| Formula | Method | Result |
|---|---|---|
| Bi2Te2S/GaS bilayer | HSE06 with r2SCAN's spin-orbit shift | calculated bandgap of the bottom layer 3.30 eV |
| PbBi2Te4/PtS2 bilayer | HSE06 with r2SCAN's spin-orbit shift | calculated bandgap of the bottom layer 2.62 eV |
| BiOCl/ZnPS3 bilayer | HSE06 with r2SCAN's spin-orbit shift | calculated bandgap of the bottom layer 3.43 eV; calculated bandgap of the top layer 3.51 eV |
| BN/HfSSe bilayer | HSE06 with r2SCAN's spin-orbit shift | calculated bandgap of the bottom layer 1.41 eV; calculated bandgap of the top layer 5.65 eV |
| MoTeSe on PtSSe | HSE06 with r2SCAN's spin-orbit shift | calculated bandgap of the bottom layer 2.111 eV; calculated bandgap of the top layer 1.592 eV |
| WTeSe/ZrSe2 bilayer | HSE06 with r2SCAN's spin-orbit shift | calculated bandgap of the bottom layer 1.075 eV; calculated bandgap of the top layer 1.493 eV |
| MoS2/MoTe2 bilayer | HSE06 with r2SCAN's spin-orbit shift | calculated bandgap of the bottom layer 1.37 eV; calculated bandgap of the top layer 2.07 eV |
| PtS2/PdS2 bilayer | HSE06 with r2SCAN's spin-orbit shift | calculated bandgap of the bottom layer 2.21 eV; calculated bandgap of the top layer 2.62 eV |